Calculated properties

Task: estimate the r²SCAN result for melt-quenched amorphous Pd$_2$CuNiP (remark: a learned potential made the glass).
Answer: harmonic specific heat at 500 K 0.331 J g⁻¹ K⁻¹ and harmonic specific heat at 600 K 0.334 J g⁻¹ K⁻¹